DFT results

* SrPdBi₂ [Cmcm, no. 63]: r²SCAN+rVV10 electrons per atom (filled shells, Pd 4d) 9.4, band centre from the Fermi level (filled shells, Pd 4d) -3.23 eV, electrons per atom (filled shells, Bi 6s) 1.8, band centre from the Fermi level (filled shells, Bi 6s) -11.22 eV, electrons per atom (filled shells, Bi 6p) 3.7, band centre from the Fermi level (filled shells, Bi 6p) -2.90 eV
* ZrP2O6F2 [P-3m1]: HSE06 hybrid DFT electronic permittivity 2.61, refractive index 1.62, birefringence 0.128, reflectance below the gap 0.056, electronic polarisability 12.3 Å³ per formula unit
* LaIrBr [P-3m1]: r²SCAN+rVV10 volume 29 Å³/atom
* CrSn₄Se₈ [R3̄m, no. 166]: r²SCAN+rVV10 largest spin moment within a sphere 3.16 μB
* BiScO₄ [Cmmm, no. 65], hydrogen interstitial (Hᵢ): DD-RSH-CAM transition level above valence band (+1/0) 2.65 eV, transition level below conduction band (+1/0) 0.01 eV
* hexagonal cobalt(0001) deposited on cubic strontium fluoride (111): r²SCAN+rVV10 shortest distance across 2.09 Å, interface dipole 1.97 eV
* FrEuO₂ [P6₃/mmc, no. 194], 151Eu Mössbauer resonance: r2SCAN meta-GGA isomer shift against EuF3 (Eu) 0.7 mm/s
* Hg₂ZnSSe₂ [Imm2, no. 44]: GGA-PBEsol lowest optical phonon at the zone centre (negative if imaginary) 22.91 cm⁻¹
* Fe₂Pd [Fd3̄m, no. 227]: r2SCAN meta-GGA shear modulus 86 GPa, Young's modulus 222 GPa
* tetragonal barium tungstate (101) on top of monoclinic HZO(001) [ferroelectric hafnia (100)]: r²SCAN+rVV10 with HSE06 band edges valence offset (film less substrate) -0.375 eV, conduction offset (film less substrate) 0.121 eV
* InIrO₄ [P2₁/c, no. 14]: HSE06 hybrid DFT hole density of states mass 1.5 m_e, effective density of valence states at 300 K 4.8e+19 per cm³
* SbTe₅ [P2/m, no. 10]: r²SCAN+rVV10 colour CIELAB (L*) 92, colour CIELAB (a*) 0.00, colour CIELAB (b*) 1, colour CIELAB (C*) 1
* strontium yttrium ruthenate [Fm3̄m, no. 225]: r2SCAN meta-GGA nearest neighbours (Ru–O) 1.93 Å, nearest neighbours (Y–O) 2.18 Å, nearest neighbours (Sr–O) 2.91 Å
* RbCuPdSe₅ [P2₁/m, no. 11]: r2SCAN meta-GGA energy of formation -0.5 eV/atom
* ordered Ga₁.₅Al₁.₅BAs₄ [R3m, no. 160]: r2SCAN meta-GGA (remark: without LO-TO splitting) top optical phonon 660 cm-1
* CaMn₂P₂(001) surface [I4/mmm, no. 139], terminated by a half layer of Ca over P, from the bulk band edges: HSE06 hybrid DFT surface ionization energy 2.2 eV